First-principles data

[TASK] Y2CoPdC (P4/mmm), Cd substituting for Pd, 1 in 6: density of states within about 0.4 eV of the Fermi level = 0.404 states/eV per atom
[hybrid DFT (HSE06)] La4Ga3Sn (No. 25), point defect Zn_Ga (site 1 of 3), 1 out of 12: density of states within about 0.4 eV of the Fermi level = 0.743 states/eV per atom
[vdW-DF-cx] Ga4Al4N5As3 (No. 8), point defect V_Ga (q = 0) (next to 2 N), 32-atom simulation cell: density of states within about 0.4 eV of the Fermi level = 0.157 states/eV per atom
[DFT (r2SCAN)] GeSi10C5 (No. 156): density of states within about 0.4 eV of the Fermi level = 0.167 states/eV per atom